First-principles data

| Compound | Space group | Functional | Tunnel diode peak current density J_P [log₁₀ of A/cm²] | Tunnelling resistance at zero bias [log₁₀ of Ω cm²] | J_tunnel at 0.3 V reverse bias [log₁₀ of A/cm²] |
|---|---|---|---|---|---|
| BeInGaSnAs4 | #82 | Kwant, on bands from HSE06 with spin-orbit coupling | 3.6 | -5.1 | 5.1 |